Computed values

Within DFT (r2SCAN), GeO₂ (#122) (for T = 300 K) is found to have a frequency below which heat is carried in 100 nm grains (50%) of 81 cm-1 and a frequency below which heat is carried in 100 nm grains (90%) of 210 cm-1.